| crystal | space group | system | functional | result |
|---|---|---|---|---|
| MgZnRhO4 | Imma | - | PBEsol+DMFT | max. long-lived d moment (PM state) 0.744 μB; largest instantaneous d-electron local moment 1.390 μB |
| NbCo5 | Cmmm | on the lattice of NbIr5 | PBEsol+DMFT | max. long-lived d moment (PM state) 1.253 μB; largest instantaneous d-electron local moment 1.804 μB; effective mass enhancement 3.737 |
| NiRu7 | Fm-3m | - | PBEsol+DMFT | max. long-lived d moment (PM state) 0.170 μB; largest instantaneous d-electron local moment 1.597 μB; effective mass enhancement 1.255 |
| LiTe2V | No. 194 | on the lattice of LiNbTe2 | PBEsol+DMFT | max. long-lived d moment (PM state) 0.718 μB; largest instantaneous d-electron local moment 2.177 μB |